DFT results

Calculations on Ho3Pt2Ga9 intermetallic (space group Immm, no. 71) with r²SCAN yield a plasma frequency of 4.07 eV, a rms Fermi velocity of 6.46 ×10⁵ m/s, a resistivity times mean free path of 20.5 ×10⁻¹⁶ Ω m², a lowest plasma frequency of 2.86 eV, a highest plasma frequency of 4.61 eV and a resistivity times mean free path along best axis of 15.9 ×10⁻¹⁶ Ω m². With r²SCAN, we obtain for In3Ga4Sn intermetallic (space group Pmmn, no. 59) a plasma frequency of 6.43 eV, a rms Fermi velocity of 9.32 ×10⁵ m/s, a resistivity times mean free path of 11.9 ×10⁻¹⁶ Ω m², a lowest plasma frequency of 5.32 eV, a highest plasma frequency of 7.38 eV and a resistivity times mean free path along best axis of 9.41 ×10⁻¹⁶ Ω m². Calculations on Mg7In2Ga (space group P3m1) with r²SCAN yield a plasma frequency of 4.55 eV, a rms Fermi velocity of 7.58 ×10⁵ m/s, a resistivity times mean free path of 18.9 ×10⁻¹⁶ Ω m², a lowest plasma frequency of 4.09 eV, a highest plasma frequency of 4.76 eV and a resistivity times mean free path along best axis of 17.2 ×10⁻¹⁶ Ω m². Calculations on Co5Ni intermetallic (space group Amm2, no. 38) with r²SCAN yield a plasma frequency of 6.65 eV, a rms Fermi velocity of 4.90 ×10⁵ m/s, a resistivity times mean free path of 7.52 ×10⁻¹⁶ Ω m², a lowest plasma frequency of 6.29 eV, a highest plasma frequency of 7.16 eV and a resistivity times mean free path along best axis of 6.57 ×10⁻¹⁶ Ω m². With r²SCAN, we obtain for MgAu6Zn5 (space group Cmmm) a plasma frequency of 8.21 eV, a rms Fermi velocity of 13.4 ×10⁵ m/s, a resistivity times mean free path of 10.1 ×10⁻¹⁶ Ω m², a lowest plasma frequency of 7.95 eV, a highest plasma frequency of 8.60 eV and a resistivity times mean free path along best axis of 9.32 ×10⁻¹⁶ Ω m². With r²SCAN, we obtain for GdRh2 intermetallic (space group Fd-3m, no. 227) a plasma frequency of 3.52 eV, a rms Fermi velocity of 4.13 ×10⁵ m/s, a resistivity times mean free path of 18.3 ×10⁻¹⁶ Ω m² and a spin polarisation of current of -41 %. Calculations on Y3Ru2Ir (space group P4/mmm) with r²SCAN yield a plasma frequency of 5.94 eV, a rms Fermi velocity of 7.30 ×10⁵ m/s, a resistivity times mean free path of 10.6 ×10⁻¹⁶ Ω m², a lowest plasma frequency of 5.85 eV, a highest plasma frequency of 5.99 eV and a resistivity times mean free path along best axis of 10.2 ×10⁻¹⁶ Ω m². Calculations on YCuAl11 intermetallic (space group C2/m, no. 12) with r²SCAN yield a plasma frequency of 6.54 eV, a rms Fermi velocity of 7.84 ×10⁵ m/s, a resistivity times mean free path of 9.67 ×10⁻¹⁶ Ω m², a lowest plasma frequency of 5.91 eV, a highest plasma frequency of 7.22 eV and a resistivity times mean free path along best axis of 8.15 ×10⁻¹⁶ Ω m². With r²SCAN, we obtain for LaTa2Ir2 intermetallic (space group I4/mmm, no. 139) a plasma frequency of 4.53 eV, a rms Fermi velocity of 5.09 ×10⁵ m/s, a resistivity times mean free path of 13.0 ×10⁻¹⁶ Ω m², a lowest plasma frequency of 3.56 eV, a highest plasma frequency of 4.94 eV and a resistivity times mean free path along best axis of 10.9 ×10⁻¹⁶ Ω m². Calculations on yttrium indium silicide (Y6InSi2) (space group Immm, no. 71) with r²SCAN yield a plasma frequency of 1.34 eV, a rms Fermi velocity of 1.76 ×10⁵ m/s, a resistivity times mean free path of 51.5 ×10⁻¹⁶ Ω m², a lowest plasma frequency of 1.32 eV, a highest plasma frequency of 1.37 eV and a resistivity times mean free path along best axis of 49.4 ×10⁻¹⁶ Ω m². With r²SCAN, we obtain for scandium titanium phosphide (Sc3TiP4) (space group Cmmm, no. 65) a plasma frequency of 3.98 eV, a rms Fermi velocity of 6.41 ×10⁵ m/s, a resistivity times mean free path of 20.2 ×10⁻¹⁶ Ω m², a lowest plasma frequency of 3.80 eV, a highest plasma frequency of 4.08 eV and a resistivity times mean free path along best axis of 19.5 ×10⁻¹⁶ Ω m². Calculations on Ca5Pt2Ag2 intermetallic (space group Cmce, no. 64) with r²SCAN yield a plasma frequency of 3.06 eV, a rms Fermi velocity of 4.20 ×10⁵ m/s, a resistivity times mean free path of 24.6 ×10⁻¹⁶ Ω m², a lowest plasma frequency of 2.83 eV, a highest plasma frequency of 3.22 eV and a resistivity times mean free path along best axis of 21.5 ×10⁻¹⁶ Ω m². Calculations on Ni2InSn intermetallic (space group Pmmn, no. 59) with r²SCAN yield a plasma frequency of 6.69 eV, a rms Fermi velocity of 8.04 ×10⁵ m/s, a resistivity times mean free path of 9.14 ×10⁻¹⁶ Ω m², a lowest plasma frequency of 5.20 eV, a highest plasma frequency of 7.64 eV and a resistivity times mean free path along best axis of 7.01 ×10⁻¹⁶ Ω m². Calculations on Zr3C2N (space group C2/c) with r²SCAN yield a plasma frequency of 5.20 eV, a rms Fermi velocity of 8.11 ×10⁵ m/s, a resistivity times mean free path of 15.1 ×10⁻¹⁶ Ω m², a lowest plasma frequency of 4.97 eV, a highest plasma frequency of 5.31 eV and a resistivity times mean free path along best axis of 14.3 ×10⁻¹⁶ Ω m². Calculations on MgMnSbO6 (space group P-31c) with r2SCAN+U yield a plasma frequency of 1.30 eV, a rms Fermi velocity of 1.15 ×10⁵ m/s, a resistivity times mean free path of 37.1 ×10⁻¹⁶ Ω m², a lowest plasma frequency of 1.01 eV, a highest plasma frequency of 1.74 eV and a resistivity times mean free path along best axis of 21.3 ×10⁻¹⁶ Ω m². With r2SCAN+rVV10, we obtain for BiP (space group C2/m) a plasma frequency of 4.55 eV, a rms Fermi velocity of 13.0 ×10⁵ m/s, a resistivity times mean free path of 31.6 ×10⁻¹⁶ Ω m², a lowest plasma frequency of 0.77 eV, a highest plasma frequency of 7.76 eV and a resistivity times mean free path along best axis of 10.9 ×10⁻¹⁶ Ω m². Calculations on Na4HgTl3 (space group P-4m2) with r²SCAN yield a plasma frequency of 3.36 eV, a rms Fermi velocity of 7.15 ×10⁵ m/s, a resistivity times mean free path of 33.3 ×10⁻¹⁶ Ω m², a lowest plasma frequency of 2.87 eV, a highest plasma frequency of 3.58 eV and a resistivity times mean free path along best axis of 29.1 ×10⁻¹⁶ Ω m². Calculations on La3Ag4Al4 intermetallic (space group Immm, no. 71) with r²SCAN yield a plasma frequency of 3.55 eV, a rms Fermi velocity of 3.84 ×10⁵ m/s, a resistivity times mean free path of 16.3 ×10⁻¹⁶ Ω m², a lowest plasma frequency of 2.79 eV, a highest plasma frequency of 4.50 eV and a resistivity times mean free path along best axis of 9.69 ×10⁻¹⁶ Ω m². With r²SCAN, we obtain for As3 Ge1 Rh4 (space group Pm, no. 6) a plasma frequency of 2.95 eV, a rms Fermi velocity of 3.56 ×10⁵ m/s, a resistivity times mean free path of 23.6 ×10⁻¹⁶ Ω m², a lowest plasma frequency of 2.14 eV, a highest plasma frequency of 3.46 eV and a resistivity times mean free path along best axis of 18.7 ×10⁻¹⁶ Ω m². With r²SCAN, we obtain for ScMg4Zr2 intermetallic (space group I4/mmm, no. 139) a plasma frequency of 3.92 eV, a rms Fermi velocity of 4.12 ×10⁵ m/s, a resistivity times mean free path of 15.0 ×10⁻¹⁶ Ω m², a lowest plasma frequency of 2.67 eV, a highest plasma frequency of 4.42 eV and a resistivity times mean free path along best axis of 12.1 ×10⁻¹⁶ Ω m². Calculations on strontium nickel antimonide (SrNi2Sb2) (space group I4/mmm, no. 139) with r²SCAN yield a plasma frequency of 4.64 eV, a rms Fermi velocity of 6.19 ×10⁵ m/s, a resistivity times mean free path of 14.5 ×10⁻¹⁶ Ω m², a lowest plasma frequency of 4.36 eV, a highest plasma frequency of 5.17 eV and a resistivity times mean free path along best axis of 12.8 ×10⁻¹⁶ Ω m². With r²SCAN, we obtain for SrIr2Sn2 (space group P4/nmm) a plasma frequency of 3.60 eV, a rms Fermi velocity of 4.94 ×10⁵ m/s, a resistivity times mean free path of 19.9 ×10⁻¹⁶ Ω m², a lowest plasma frequency of 1.98 eV, a highest plasma frequency of 4.18 eV and a resistivity times mean free path along best axis of 14.8 ×10⁻¹⁶ Ω m². Calculations on Nb5VIr2 (space group P-4m2) with r²SCAN yield a plasma frequency of 3.96 eV, a rms Fermi velocity of 4.21 ×10⁵ m/s, a resistivity times mean free path of 14.1 ×10⁻¹⁶ Ω m², a lowest plasma frequency of 3.82 eV, a highest plasma frequency of 4.03 eV and a resistivity times mean free path along best axis of 13.7 ×10⁻¹⁶ Ω m². Calculations on YMnGa2 intermetallic (space group Cmcm, no. 63) with r²SCAN yield a plasma frequency of 3.49 eV, a rms Fermi velocity of 4.20 ×10⁵ m/s, a resistivity times mean free path of 19.1 ×10⁻¹⁶ Ω m², a lowest plasma frequency of 3.27 eV, a highest plasma frequency of 3.80 eV and a resistivity times mean free path along best axis of 14.8 ×10⁻¹⁶ Ω m². With r²SCAN, we obtain for Sc8NSe3S3 (space group R-3m) a plasma frequency of 2.24 eV, a rms Fermi velocity of 2.98 ×10⁵ m/s, a resistivity times mean free path of 31.9 ×10⁻¹⁶ Ω m², a lowest plasma frequency of 1.49 eV, a highest plasma frequency of 2.53 eV and a resistivity times mean free path along best axis of 25.1 ×10⁻¹⁶ Ω m². Calculations on hafnium niobium iron silicide (HfNbFeSi2) (space group C2/m, no. 12) with r²SCAN yield a plasma frequency of 1.91 eV, a rms Fermi velocity of 1.85 ×10⁵ m/s, a resistivity times mean free path of 26.8 ×10⁻¹⁶ Ω m², a lowest plasma frequency of 1.58 eV, a highest plasma frequency of 2.13 eV and a resistivity times mean free path along best axis of 22.3 ×10⁻¹⁶ Ω m². With r²SCAN, we obtain for ZrAg9 intermetallic (space group C2/m, no. 12) a plasma frequency of 4.19 eV, a rms Fermi velocity of 5.52 ×10⁵ m/s, a resistivity times mean free path of 17.1 ×10⁻¹⁶ Ω m², a lowest plasma frequency of 3.70 eV, a highest plasma frequency of 4.42 eV and a resistivity times mean free path along best axis of 15.0 ×10⁻¹⁶ Ω m². Calculations on europium manganese antimonide (EuMn2Sb2) (space group P-3m1, no. 164) with r2SCAN+rVV10 yield a plasma frequency of 0.60 eV, a rms Fermi velocity of 1.90 ×10⁵ m/s, a resistivity times mean free path of 272 ×10⁻¹⁶ Ω m², a lowest plasma frequency of 0.44 eV, a highest plasma frequency of 0.66 eV and a resistivity times mean free path along best axis of 229 ×10⁻¹⁶ Ω m². With r²SCAN, we obtain for Y2PdAu3Al4 intermetallic (space group P-4m2, no. 115) a plasma frequency of 5.06 eV, a rms Fermi velocity of 6.51 ×10⁵ m/s, a resistivity times mean free path of 12.9 ×10⁻¹⁶ Ω m², a lowest plasma frequency of 3.73 eV, a highest plasma frequency of 5.61 eV and a resistivity times mean free path along best axis of 10.5 ×10⁻¹⁶ Ω m².